Calculated properties

Within PBEsol, KScHf2O6 (space group No. 38) is found to have a conventional cell volume (Z = 2) of 270.9 Å³ and a volume per atom of 13.54 Å³. Within r2SCAN+rVV10, Cr2SeSI2 (space group No. 44) is found to have a conventional cell volume of 629.0 Å³ and a number of formula units Z of 4. Ba3AgGa2 (space group No. 65) was studied in r²SCAN, where its conventional cell volume (Z = 2) equals 406.6 Å³ and its volume per atom equals 33.88 Å³. B2 MgSc (space group Pm-3m) was studied in PBEsol, where its conventional cell volume equals 45.22 Å³, its number of atoms in the cell equals 2 and its volume per atom equals 22.61 Å³. Li2InGaO4 (space group No. 82) was studied in PBEsol, where its conventional cell volume equals 188.5 Å³ and its number of formula units Z equals 2. Within BEEF-vdW, Mo2AlRh (space group No. 123) is found to have a conventional cell volume of 60.37 Å³, a number of atoms in the cell of 4 and a volume per atom of 15.09 Å³. NaInS2 (space group No. 166) was studied in LDA, where its conventional cell volume (hexagonal axes, Z = 3) equals 242.2 Å³. Ni3S2 (space group R32) was studied in revPBE, where its conventional cell volume (hexagonal axes) equals 208.6 Å³ and its number of formula units Z equals 3. Cd3ZnS3Se (space group No. 38) was studied in MACE-MPA-0+D3(BJ) (machine-learned potential), where its conventional cell volume (16 atoms) equals 392.3 Å³. Within r²SCAN, ZnHg5Te6 (space group No. 23) is found to have a conventional cell volume of 740.4 Å³, a number of atoms in the cell of 24 and a volume per atom of 30.85 Å³. Cs2AgYCl6 (space group No. 123) was studied in PBE, where its conventional cell volume (Z = 1) equals 339.7 Å³ and its volume per atom equals 33.97 Å³. Zr3Pt2Si4 (space group No. 12) was studied in PET-OMat-S (machine-learned potential), where its conventional cell volume (Z = 2) equals 303.7 Å³. Within r²SCAN, AcZnAl3 (space group I4mm) is found to have a conventional cell volume of 215.6 Å³ and a number of atoms in the cell of 10. TiNiCoAl (space group No. 216) was studied in PBEsol, where its conventional cell volume equals 194.4 Å³ and its number of formula units Z equals 4. Within LAK, Li2InO2F (space group No. 164) is found to have a conventional cell volume of 61.91 Å³ and a number of formula units Z of 1. Within PBEsol, MoVSn2S8 (space group No. 12) is found to have a conventional cell volume of 514.5 Å³ and a number of formula units Z of 2.